First-principles data

zinc-blende CoO
functional: DFT-r2SCAN
cell volume (Z = 4): 91.52 Å³